Within DFT-HSE06, conduction-band electrons in Er(OH)2Cl [P21/m, No. 11] is found to have a Seebeck coefficient α for a doping density of 1e+18/cm³ at 600 K of -585 μV/K, a Seebeck coefficient α for a doping density of 1e+19/cm³ at 600 K of -388 μV/K, a Seebeck coefficient α for a doping density of 1e+20/cm³ at 600 K of -200 μV/K and a Seebeck coefficient α for a doping density of 1e+21/cm³ at 600 K of -72 μV/K. Holes in BaGaH5 [P21] was studied in HSE06 + SOC, where its Seebeck coefficient α for a doping density of 1e+18/cm³ at 600 K equals 580 μV/K, its Seebeck coefficient α for a doping density of 1e+19/cm³ at 600 K equals 383 μV/K, its Seebeck coefficient α for a doping density of 1e+20/cm³ at 600 K equals 196 μV/K and its Seebeck coefficient α for a doping density of 1e+21/cm³ at 600 K equals 72 μV/K. Within HSE06 + SOC, conduction-band electrons in CaPt3O6 [Cmmm, No. 65] is found to have a Seebeck coefficient α for a doping density of 1e+18/cm³ at 600 K of -720 μV/K, a Seebeck coefficient α for a doping density of 1e+19/cm³ at 600 K of -526 μV/K, a Seebeck coefficient α for a doping density of 1e+20/cm³ at 600 K of -331 μV/K and a Seebeck coefficient α for a doping density of 1e+21/cm³ at 600 K of -155 μV/K. P-type carriers in Ca2P2S6 [P21/c, No. 14] was studied in r2SCAN + SOC, where its Seebeck coefficient α for a doping density of 1e+18/cm³ at 600 K equals 764 μV/K, its Seebeck coefficient α for a doping density of 1e+19/cm³ at 600 K equals 565 μV/K, its Seebeck coefficient α for a doping density of 1e+20/cm³ at 600 K equals 367 μV/K and its Seebeck coefficient α for a doping density of 1e+21/cm³ at 600 K equals 170 μV/K.